DFT results

Bi2TlKCs2 (No. 72) / r2SCAN+rVV10 / electrons per atom (filled shells, Tl 6p) 1.8 / electrons per atom (filled shells, Bi 6s) 1.7 / band centre from the valence band top (filled shells, Bi 6s) -9.87 eV / electrons per atom (filled shells, Bi 6p) 4.1 / band centre from the valence band top (filled shells, Bi 6p) -0.96 eV
VTl2KS4 (No. 31) / r2SCAN+rVV10 / electrons per atom (filled shells, K 3p) 6.0 / band centre from the valence band top (filled shells, K 3p) -13.30 eV / electrons per atom (filled shells, Tl 6s) 1.8 / band centre from the valence band top (filled shells, Tl 6s) -4.39 eV / electrons per atom (filled shells, Tl 6p) 1.0 / electrons per atom (filled shells, V 3d) 3.7
TaZr2TlO8 (No. 65) / r²SCAN / electrons per atom (filled shells, Ta 5d) 2.3 / band centre from the valence band top (filled shells, Ta 5d) -3.76 eV / electrons per atom (filled shells, O 2p) 4.9 / band centre from the valence band top (filled shells, O 2p) -2.32 eV
Bi2Si3O9 (P63/m) / r²SCAN / electrons per atom (filled shells, O 2p) 5.1 / band centre from the valence band top (filled shells, O 2p) -2.98 eV
Ga2Gd (No. 191) / r²SCAN / electrons per atom (filled shells, Ga 4p) 2.3 / band centre from the Fermi level (filled shells, Ga 4p) -2.72 eV
Zn3CuCa2Ge4 (No. 115) / r²SCAN / electrons per atom (filled shells, Ge 4p) 3.7 / band centre from the Fermi level (filled shells, Ge 4p) -3.03 eV
Al2CaSiO6 (No. 13) / r²SCAN / electrons per atom (filled shells, Al 3p) 0.7 / band centre from the valence band top (filled shells, Al 3p) -3.81 eV / electrons per atom (filled shells, Si 3p) 0.9 / band centre from the valence band top (filled shells, Si 3p) -4.64 eV / electrons per atom (filled shells, O 2p) 5.2 / band centre from the valence band top (filled shells, O 2p) -2.67 eV
SnRhTh (No. 189) / r²SCAN / electrons per atom (filled shells, Sn 5s) 1.3 / band centre from the Fermi level (filled shells, Sn 5s) -8.08 eV / electrons per atom (filled shells, Sn 5p) 2.7 / band centre from the Fermi level (filled shells, Sn 5p) -3.14 eV
Ti3ZrC2 (No. 164) / r²SCAN / electrons per atom (filled shells, Zr 4d) 3.0 / band centre from the Fermi level (filled shells, Zr 4d) -2.16 eV / electrons per atom (filled shells, Ti 3d) 2.8 / band centre from the Fermi level (filled shells, Ti 3d) -1.88 eV / electrons per atom (filled shells, C 2p) 3.4 / band centre from the Fermi level (filled shells, C 2p) -3.34 eV
Cu3Sn4O12 (Im-3) / r²SCAN / electrons per atom (filled shells, O 2p) 5.0 / band centre from the Fermi level (filled shells, O 2p) -3.74 eV
Ti2Ta3W2 (C2/m) / r²SCAN / electrons per atom (filled shells, Ti 3d) 2.9 / band centre from the Fermi level (filled shells, Ti 3d) -1.38 eV / electrons per atom (filled shells, Ta 5d) 4.1 / band centre from the Fermi level (filled shells, Ta 5d) -1.88 eV / electrons per atom (filled shells, W 5d) 5.1 / band centre from the Fermi level (filled shells, W 5d) -2.14 eV
SnRh2SrSb (No. 129) / r²SCAN / electrons per atom (filled shells, Sb 5s) 1.6 / band centre from the Fermi level (filled shells, Sb 5s) -10.04 eV / electrons per atom (filled shells, Sb 5p) 3.5 / band centre from the Fermi level (filled shells, Sb 5p) -3.71 eV
K2RaBr6 (P-1) / r2SCAN+rVV10 / electrons per atom (filled shells, K 3p) 6.0 / band centre from the valence band top (filled shells, K 3p) -12.04 eV / electrons per atom (filled shells, Br 4p) 5.5 / band centre from the valence band top (filled shells, Br 4p) -1.30 eV
BiGa3In4Ba2 (No. 115) / r²SCAN / electrons per atom (filled shells, Ba 5p) 6.0 / band centre from the Fermi level (filled shells, Ba 5p) -14.45 eV / electrons per atom (filled shells, In 5s) 1.2 / band centre from the Fermi level (filled shells, In 5s) -5.70 eV / electrons per atom (filled shells, In 5p) 2.1 / band centre from the Fermi level (filled shells, In 5p) -3.30 eV
Zn4Si2O7(OH)2·H2O (No. 44) / r²SCAN / electrons per atom (filled shells, O 2p) 5.3 / band centre from the valence band top (filled shells, O 2p) -2.88 eV
In12Sn3Bi (P4/mmm) / r²SCAN / electrons per atom (filled shells, In 5s) 1.4 / band centre from the Fermi level (filled shells, In 5s) -4.54 eV / electrons per atom (filled shells, In 5p) 1.7 / band centre from the Fermi level (filled shells, In 5p) -3.68 eV / electrons per atom (filled shells, Sn 5s) 1.6 / band centre from the Fermi level (filled shells, Sn 5s) -6.56 eV
LaCoSi2 (R-3m) / r²SCAN / electrons per atom (filled shells, La 5d) 2.3 / band centre from the Fermi level (filled shells, La 5d) -2.21 eV / electrons per atom (filled shells, La 4f) 0.2 / band centre from the Fermi level (filled shells, La 4f) -1.68 eV / electrons per atom (filled shells, Co 3d) 8.0 / band centre from the Fermi level (filled shells, Co 3d) -1.81 eV
PrP5O14 (No. 14) / r²SCAN / electrons per atom (filled shells, Pr 5d) 1.0 / band centre from the valence band top (filled shells, Pr 5d) -3.59 eV / electrons per atom (filled shells, P 3p) 1.1 / band centre from the valence band top (filled shells, P 3p) -5.89 eV / electrons per atom (filled shells, O 2p) 4.9 / band centre from the valence band top (filled shells, O 2p) -2.97 eV
Y5Zn2 (C2/c) / r²SCAN / electrons per atom (filled shells, Y 4d) 2.2 / band centre from the Fermi level (filled shells, Y 4d) -1.21 eV / electrons per atom (filled shells, Zn 3d) 9.9 / band centre from the Fermi level (filled shells, Zn 3d) -7.32 eV
Y3AsS6 (No. 36) / r²SCAN / electrons per atom (filled shells, Y 4d) 1.7 / electrons per atom (filled shells, As 4s) 1.8 / band centre from the valence band top (filled shells, As 4s) -10.41 eV / electrons per atom (filled shells, As 4p) 2.6 / electrons per atom (filled shells, S 3p) 4.7 / band centre from the valence band top (filled shells, S 3p) -2.36 eV
ZnPtVTi (No. 216) / r²SCAN / electrons per atom (filled shells, Zn 3d) 9.9 / band centre from the Fermi level (filled shells, Zn 3d) -7.73 eV
KFeSe2O8 (No. 12) / r2SCAN+U / electrons per atom (filled shells, O 2p) 4.9 / band centre from the valence band top (filled shells, O 2p) -2.23 eV
GaIn7P8 (No. 216) / r2SCAN+rVV10 / electrons per atom (filled shells, In 5s) 1.0 / band centre from the valence band top (filled shells, In 5s) -6.07 eV / electrons per atom (filled shells, In 5p) 1.7 / electrons per atom (filled shells, Ga 4s) 1.0 / band centre from the valence band top (filled shells, Ga 4s) -7.08 eV / electrons per atom (filled shells, Ga 4p) 1.8
Al3AuRhNiZr3 (No. 174) / r²SCAN / electrons per atom (filled shells, Zr 4d) 3.0 / band centre from the Fermi level (filled shells, Zr 4d) -2.52 eV / electrons per atom (filled shells, Ni 3d) 8.9 / band centre from the Fermi level (filled shells, Ni 3d) -2.41 eV / electrons per atom (filled shells, Rh 4d) 8.2 / band centre from the Fermi level (filled shells, Rh 4d) -3.35 eV